Computed values

IrCaSiO6 [No. 163] / r2SCAN / size of the spin moment per iridium atom with spin-orbit interaction included 0.99 Bohr magnetons / size of the spin moment per oxygen atom with spin-orbit interaction included 0.15 Bohr magnetons
NbRu(111)/praseodymium oxysulfide (01-11) junction / r2SCAN+rVV10 (remark: this method failed a lab check: work of separation) / separation work 1.99 J m⁻²
(001) SnLa3O2 surface [No. 139], top layer a half layer of La, then O / r2SCAN / average surface stress (fxx + fyy)/2 (positive in tension) 1.2 N/m
ScVCl6 [C2/c] / r2SCAN+U+rVV10 / minimum V–Cl interatomic distance 2.39 Å / minimum Sc–Cl interatomic distance 2.48 Å
Ba4SnP4 [P42/nmc], at 300 K / r2SCAN+rVV10 / median MFP of heat-carrying phonons 57 nm / median group speed of heat-conducting phonon modes 2.0 km/s / median τ of heat-carrying phonons 25 ps
NdSb5O12 [No. 166] / r2SCAN (remark: 4f levels left out) / energy above the ground-state hull 0.0 meV/atom / mass density 6.27 g/cm^3 / ΔEf with SOC -1.847 eV/atom
AuCr4V5 [No. 123] / r2SCAN / net magnetization 0.02 μB/atom
LaPt4Ga [Cmmm] / r2SCAN / enthalpy of formation -0.98 eV/atom
CaLaPTe [R3m] / r2SCAN+rVV10 and r2SCAN / maximum longitudinal piezoelectric modulus e 0.22 C m⁻² / highest longitudinal piezoelectric charge constant d 2.5 pC/N / maximum shear piezoelectric coefficient d 4.3 pC/N / abs(dh) 0.1 pC/N / highest longitudinal piezoelectric coefficient g 19.2 mV m/N / maximum k_t² 0.2 %
BiInS [C2/m], at 300 K / r2SCAN+rVV10 / median MFP of heat-carrying phonons 37 nm / median group speed of heat-conducting phonon modes 1.2 km/s / median τ of heat-carrying phonons 29 ps
CsSbP2O8 [No. 147], oxygen vacancy, crystallographic site 2d, x/a = 1/3, y/b = 2/3, z/c = 0.15 / r2SCAN with HSE06 band edges (remark: further charges may be stable) / trap depth Ec − Et (+2/+1) 3.54 eV / trap level Et − Ev (+1/0) 2.24 eV / donor ionization energy (+1/0) 3.00 eV
Zn2Ca3Ge4 [No. 12] / r2SCAN / bulk modulus K 59 GPa
C6H4O2NBr [No. 2] / r2SCAN+rVV10 / average net Bader charge per C atom 0.03 e / average net Bader charge per H atom 0.12 e / average net Bader charge per O atom -0.50 e / average net Bader charge per N atom 0.35 e / average net Bader charge per Br atom -0.03 e
In7OsV8O32 [C2/m] / HSE06 / calculated energy gap 1.60 eV
TiN [No. 189], lattice fixed to that of TiO / r2SCAN / frequency of the lowest Γ-point optical mode (negative values denote imaginary frequencies) 188.7 1/cm
Ga2S3 [No. 109], mobile electrons / HSE06 + SOC / S at carrier concentration 1e+18 cm⁻³ and T = 900 K -668 μV/K / S at carrier concentration 1e+19 cm⁻³ and T = 900 K -471 μV/K / S at carrier concentration 1e+20 cm⁻³ and T = 900 K -281 μV/K / S at carrier concentration 1e+21 cm⁻³ and T = 900 K -118 μV/K
glassy Si57C31N12 (at.%, density 2.736 g/cm³) / r2SCAN with HSE06's shift (remark: a learned potential made the glass; this method failed a lab check: refractive index) / optical constant n at 633 nm 3.201
ordered Ga0.125Al0.875N [No. 8], aluminum interstitial, at the allowed chemical potentials that minimize its formation energy / r2SCAN with HSE06 band edges / formation energy at the VBM for charge state +3 -0.38 eV / formation energy at the VBM for charge state +2 2.79 eV / formation energy at the VBM for charge state +1 5.55 eV / formation energy at the VBM for charge state 0 10.12 eV / formation energy at the VBM for charge state -1 15.99 eV / formation energy at the VBM for charge state -2 21.05 eV
CsEuN3H6 [No. 15] / r2SCAN / minimum N–H interatomic distance 1.02 Å / minimum Eu–N interatomic distance 2.60 Å / minimum Cs–N interatomic distance 3.25 Å
GaNiMg [No. 74] / r2SCAN / unsigned quadrupole coupling constant (QCC) of Ni 12.6 MHz / max. NQR freq. (Ni) 6.44 MHz / main component Vzz of the EFG tensor at Ga -6.84 ×10²¹ V/m² / asymmetry parameter of the electric field gradient at Ga 0.72 / unsigned quadrupole coupling constant (QCC) of Ga 28.3 MHz / max. NQR freq. (Ga) 15.3 MHz
ZnRh4La2Ge3 [No. 115] / r2SCAN / shear modulus 34.3 GPa / Young's modulus (Y) 94.9 GPa / Poisson coefficient 0.38 / mass density 8.72 g/cm^3 / B 137 GPa / elastic anisotropy (universal index) 0.39
delafossite AlAgO2 [No. 166] / r2SCAN / αe 1.04 / conduction-band polaron binding energy 69 meV / electron polaron mass 0.64 m₀ / mean energy of the longitudinal polar phonons 67 meV
Sc7S [No. 63] / r2SCAN / 44 component of the elastic stiffness tensor in Voigt notation 37.7 GPa / 55 component of the elastic stiffness tensor in Voigt notation 53.7 GPa / 66 component of the elastic stiffness tensor in Voigt notation 43.6 GPa
W2Mo3S9Se [Cm] / r2SCAN+D3(BJ) / enthalpy of formation -1.01 eV/atom
Al3PtTi2 [No. 65] / PBEsol / frequency of the lowest Γ-point optical mode (negative values denote imaginary frequencies) 112.8 1/cm
BeSiAsP [No. 24], niobium dopant on a silicon site / r2SCAN with HSE06 band edges / number of unpaired electrons (q = +1) 0.00 / number of unpaired electrons (q = 0) 1 / number of unpaired electrons (q = -1) 2
VAgO2F2 [No. 11] / r2SCAN (remark: has imaginary modes; without LO-TO splitting) / top zone-centre optical mode 1015 1/cm
Au2K2P2Se6 [No. 12] / r2SCAN + SOC (remark: The undoped crystal's own electrons and holes change the coefficient by 10 μV/K or more up to 10¹⁸ per cm³ at 900 K, and the second set's often at heavier doping and lower temperature too. Those values hang on the gap, and on giving electrons and holes the same relaxation time. r2SCAN usually makes a gap too narrow. HSE06 gives these bands a gap of 1.74 eV) / intrinsic charge-carrier density (ni, 600 K) 5.6e+14 cm^-3 / intrinsic charge-carrier density (ni, 900 K) 6.2e+16 cm^-3
BaCuScTe2Se [Cmcm], F on Se's site / r2SCAN+rVV10 with HSE06 band edges (remark: further charges may be stable) / trap level Et − Ev (+1/0) 1.00 eV / donor ionization energy (+1/0) 0.02 eV
GaLi2 [No. 63] / PET-MAD-S 1.6 (machine-learned potential) / frequency of the lowest Γ-point optical mode (negative values denote imaginary frequencies) 75.73 1/cm
calcium sulfate (010)/hafnium germanate (001) junction / r2SCAN+rVV10 / separation work 0.703 J m⁻² / smallest cross-interface atomic separation 2.50 Å / interface dipole barrier -0.520 eV
GaPd2La2 [No. 127] / r2SCAN / unscreened plasma energy of the conduction electrons 3.59 eV / lowest unscreened intraband plasma energy over electric-field directions 3.45 eV / energy of the lowest-lying plasmon 11.25 eV / negative of the ratio of the real to the imaginary part of the permittivity at 633 nm 0.21 / solar absorptance αs (opaque) 42 % / daylight transmission at 10 nm thickness 33 %